Simulation summary

Q: What does MACE-MPA-0 (machine-learned potential) give for monoclinic HfMgSiO5 [Cc, No. 9]?
A: The unit cell volume is 401.8 Å³, the number of formula units Z is 4 and the volume per atom is 12.56 Å³.

Task: estimate the r²SCAN+U result for trigonal TiGaO3 [P-31m, No. 162].
Answer: unit cell volume (Z = 2) 134.2 Å³ and volume per atom 13.42 Å³

Q: What does r2SCAN give for trigonal Nb8Pb9S16F18 [P-3, No. 147]?
A: The unit cell volume is 994.0 Å³ and the number of atoms in the cell is 51.

Q: What does PET-OMat-S (machine-learned potential) give for tetragonal Rh2TiHf3 [P4mm, No. 99]?
A: The unit cell volume is 107.9 Å³, the number of formula units Z is 1 and the volume per atom is 17.98 Å³.

Task: estimate the AM05 result for tetragonal ScZn2LiO4 [I-42m, No. 121].
Answer: unit cell volume (Z = 2) 192.2 Å³

Q: What does r²SCAN+U give for orthorhombic RuCr2MnO8 [Cmmm, No. 65]?
A: The unit cell volume (24 atoms) is 234.7 Å³.

Task: estimate the r²SCAN+rVV10 result for trigonal CdMgBaCl6 [P-31c, No. 163].
Answer: unit cell volume 503.1 Å³ and number of formula units Z 2

Q: What does PBEsol give for monoclinic Zr3Y3SbAs5 [Cm, No. 8]?
A: The unit cell volume is 533.4 Å³ and the number of formula units Z is 2.

Q: What does r2SCAN give for trigonal SnSi5Ge6 [P3m1, No. 156]?
A: The unit cell volume (Z = 1) is 269.8 Å³.

Task: estimate the r²SCAN+U result for tetragonal UPaO4 [P4/mmm, No. 123].
Answer: unit cell volume (6 atoms) 82.26 Å³

Task: estimate the r2SCAN result for cubic ZnPd4La [F-43m, No. 216].
Answer: unit cell volume 436.7 Å³, number of formula units Z 4 and volume per atom 18.20 Å³

Task: estimate the SevenNet-0 (machine-learned potential) result for monoclinic RhAlLi2O4 [P2/m, No. 10].
Answer: unit cell volume 72.58 Å³, number of formula units Z 1 and volume per atom 9.073 Å³

Q: What does PET-OMat-S (machine-learned potential) give for Y2VAu3 [R-3m]?
A: The unit cell volume (hexagonal axes) is 373.5 Å³ and the number of formula units Z is 3.

Task: estimate the r2SCAN result for rhombohedral Hf2PbSrO6 [R3, No. 146].
Answer: unit cell volume (hexagonal axes) 416.4 Å³ and number of formula units Z 3

Task: estimate the PBEsol result for monoclinic Ti3PbO7 [P2_1/m, No. 11].
Answer: unit cell volume (22 atoms) 265.7 Å³

Task: estimate the PBEsol result for trigonal Zn2Pt2YSr [P-3m1, No. 164].
Answer: unit cell volume 126.7 Å³, number of atoms in the cell 6 and volume per atom 21.12 Å³

Task: estimate the r2SCAN result for SrPtAs2 [P2/m].
Answer: unit cell volume (Z = 1) 94.57 Å³

Task: estimate the r²SCAN+D4 result for monoclinic TiAs2O7 [C2, No. 5].
Answer: unit cell volume 251.0 Å³ and number of formula units Z 2

Task: estimate the PBEsol result for triclinic ordered Ta1.5Nb0.5O5 [P1, No. 1].
Answer: unit cell volume (14 atoms) 167.9 Å³

Q: What does LDA give for trigonal Cu2SbBr [P3m1, No. 156]?
A: The unit cell volume (Z = 3) is 269.9 Å³ and the volume per atom is 22.49 Å³.

Q: What does r2SCAN give for CrGe2 [I4/mcm]?
A: The unit cell volume is 187.2 Å³ and the number of formula units Z is 4.

Q: What does PBEsol give for hexagonal Co5Ru [P-62m, No. 189]?
A: The unit cell volume (Z = 1) is 64.20 Å³ and the volume per atom is 10.70 Å³.

Q: What does r²SCAN+U give for orthorhombic V6CoBa7O21Cl4 [Cmcm, No. 63]?
A: The unit cell volume is 2629 Å³ and the number of atoms in the cell is 156.

Q: What does r²SCAN+U+rVV10 give for tetragonal FeCuBr4 [I-4, No. 82]?
A: The unit cell volume is 333.1 Å³ and the number of atoms in the cell is 12.

Task: estimate the LDA result for rhombohedral Sc2ZnO [R3m, No. 160].
Answer: unit cell volume (hexagonal axes, 12 atoms) 172.1 Å³

Task: estimate the LDA result for fcc Ru.
Answer: unit cell volume 52.27 Å³ and number of atoms in the cell 4

Q: What does r2SCAN give for tetragonal PbBa4Te5 [I4/mmm, No. 139]?
A: The unit cell volume (Z = 2) is 845.7 Å³.

Q: What does PET-OMat-S (machine-learned potential) give for tetragonal Hg2PdTi [P4/mmm, No. 123] (remark: not the ground state)?
A: The unit cell volume is 75.27 Å³ and the number of atoms in the cell is 4.

Task: estimate the r2SCAN result for Pr2Si [R-3m].
Answer: unit cell volume (hexagonal axes, 9 atoms) 303.5 Å³

Q: What does PET-MAD-S 1.6 (machine-learned potential) give for ZrSiC2 [Cm]?
A: The unit cell volume is 488.7 Å³, the number of atoms in the cell is 40 and the volume per atom is 12.22 Å³.

Q: What does MACE-MPA-0 (machine-learned potential) give for Tc3Ni [Pm-3m]?
A: The unit cell volume (4 atoms) is 54.02 Å³ and the volume per atom is 13.51 Å³.

Q: What does PBEsol give for monoclinic Cd4MgS3Se2 [Cm, No. 8]?
A: The unit cell volume is 511.0 Å³, the number of formula units Z is 2 and the volume per atom is 25.55 Å³.